r2SCAN+rVV10 predicts that BiZn2Mn2AlTe4 (space group R3m) has a volume of the conventional unit cell (hexagonal axes, Z = 3) of 899.4 Å³.
optB88-vdW gives S (space group C2/m) a volume of the conventional unit cell of 111.3 Å³ and a number of atoms in the cell of 6.
GGA-PBE gives Mo1 S6 W1 (space group Pmma) a volume of the conventional unit cell (16 atoms) of 525.5 Å³.
r2SCAN meta-GGA gives Br1 Cl2 Mg1 Na1 (space group Pnma) a volume of the conventional unit cell (20 atoms) of 458.8 Å³ and a volume per atom of 22.94 Å³.